PaPSe (I4/mmm, #139) by r2SCAN meta-GGA => field gradient Vzz (P) 9.51 ×10²¹ V/m², field gradient's asymmetry (P) 0.94, field gradient Vzz (Se) -3.66 ×10²¹ V/m², field gradient's asymmetry (Se) 0.01
CrCl2 (P21/c) by r2SCAN+U => field gradient Vzz (Cr) -3.83 ×10²¹ V/m², field gradient's asymmetry (Cr) 0.16, quadrupole coupling size (Cr) 13.9 MHz, highest NQR line (Cr) 6.98 MHz, field gradient Vzz (Cl) -9.60 ×10²¹ V/m², field gradient's asymmetry (Cl) 0.05
La$_{3}$AgAu$_{3}$ intermetallic (Imm2, #44) by r2SCAN meta-GGA => field gradient Vzz (Ag) 12.8 ×10²¹ V/m², field gradient's asymmetry (Ag) 0.47
K$_{2}$Pb$_{2}$Te$_{2}$S (C2/m, #12) by r2SCAN+rVV10 => field gradient Vzz (Te) 12.9 ×10²¹ V/m², field gradient's asymmetry (Te) 0.07, field gradient Vzz (S) 8.26 ×10²¹ V/m², field gradient's asymmetry (S) 0.58, quadrupole coupling size (S) 13.9 MHz, highest NQR line (S) 7.31 MHz